Simulation summary

compound & symmetry & theory & remark & result \\
\hline
trigonal CaPtIrO$_{6}$ & P$\bar{3}$1c & r2SCAN shifted to the HSE06 gap & - & ordinary refractive index at 589 nm 3.51; index of refraction for c-polarized light (589 nm) 2.09 \\
a-Al$_{0.64}$Si$_{0.36}$O$_{0.721}$N$_{0.639}$ & - & r2SCAN with HSE06's shift & a learned potential made the glass & calculated band gap energy by the Tauc method 4.959 eV; real part of the refractive index at 633 nm 1.844 \\